Calculated properties

Calculations on C15 GdFe2 with r2SCANh yield a spin magnetic moment μS on the gadolinium atom of 7.76 μ_B and a spin magnetic moment μS on the iron atom of 2.93 μ_B.

With B3LYP, we obtain for α-elemental gadolinium a spin magnetic moment μS on the gadolinium atom of 7.54 μ_B. Experiment gives it an ordered moment of 6.44 μB (single crystal, for Gd, local 4f moment by spin density integration, below saturation at unstated measurement temperature, excludes conduction electron polarization, polarized neutron diffraction).